Calculated properties

1. trigonal F6Li2Zr: r2SCAN isochoric heat capacity (50 K) 25.2 J/(mol K), isochoric heat capacity (100 K) 81.0 J/(mol K), isochoric heat capacity (200 K) 153.9 J/(mol K), isochoric heat capacity (298 K) 185.4 J/(mol K), isochoric heat capacity (600 K) 213.3 J/(mol K), isochoric heat capacity (1000 K) 220.5 J/(mol K)
2. Si0.29As0.38Se0.33 glass: r²SCAN+rVV10 (remark: a learned potential made the glass) vibrational entropy at 300 K 4.01 k_B per atom, zero-point energy 38.3 meV/atom
3. AlCo7 (space group Fm-3m, no. 225), +1.5% axial strain in the [001] direction: PBEsol+DMFT electronic heat capacity coefficient γ 83.52 mJ/(mol K²)
4. Mg2HgZn2Se5 (space group I-4m2): r²SCAN+rVV10 vibrational entropy (50 K) 63 J/(mol K), vibrational entropy (100 K) 149 J/(mol K), vibrational entropy (200 K) 283 J/(mol K), vibrational entropy (298 K) 374 J/(mol K), vibrational entropy (600 K) 543 J/(mol K), vibrational entropy (1000 K) 669 J/(mol K)
5. NiPd5Zn4 (space group P4/mmm, no. 123): r2SCAN energy above hull 36 meV/atom, cohesive energy 3.57 eV/atom, states at Fermi level 0.37 per eV per atom, unenhanced Sommerfeld coefficient 8.7 mJ/(mol K²), density 10.31 g/cm³
6. CrCs8FN9O5 (space group P1, no. 1): a learned potential, harmonic, on a structure that the potential relaxed and DFT didn't ratio of the lowest phonon gap's upper edge to its lower (1 if there is no gap) by a learned potential 1.06, zero-point energy by a learned potential 62.8 meV per atom, vibrational entropy at 298 K by a learned potential 883 J/(mol K)
7. 6H-BaRuO3 (space group P63/mmc): r2SCAN isochoric heat capacity (50 K) 22.0 J/(mol K), isochoric heat capacity (100 K) 52.0 J/(mol K), isochoric heat capacity (200 K) 87.0 J/(mol K), isochoric heat capacity (298 K) 103.5 J/(mol K), isochoric heat capacity (600 K) 118.5 J/(mol K), isochoric heat capacity (1000 K) 122.5 J/(mol K)
8. Cl3F5Pu3 (space group P-62m, no. 189): r2SCAN energy above hull 87 meV/atom, cohesive energy 5.03 eV/atom, states at Fermi level 0.84 per eV per atom, unenhanced Sommerfeld coefficient 21.9 mJ/(mol K²), density 6.02 g/cm³, formation energy with spin-orbit coupling -3.333 eV/atom